With GGA-PBEsol, we obtain for LaMn₂Sn₂N [Cmmm, orthorhombic] (using the LaMn₂Ge₂N cell parameters) a maximum site-projected spin moment of 1.871 μB.